Simulation summary

Crystal, Symmetry, Functional, Energy above hull [meV/atom], Cohesive energy [eV/atom], Density [g/cm³], Formation energy with spin-orbit coupling [eV/atom]
Na3Mg2UTe6, "C2/m, #12", r2SCAN+rVV10, 11, 3.38, 5.27, -1.048
Li2CdI4, "I-4, #82", r2SCAN+rVV10, 18, 2.55, 4.22, -1.052